DFT results

With r2SCAN on a learned potential's paths, we obtain for O migration by the vacancy mechanism in Sr2Cu3O5 in Cmmm (charge: -2, path: the easiest that leads in all three directions) an E_m (3D) of 1.56 eV. Calculations on P migration by the vacancy mechanism in PdP2 in C2/c (path: the easiest that leads in all three directions) with r2SCAN on a learned potential's paths yield an E_m (3D) of 2.81 eV.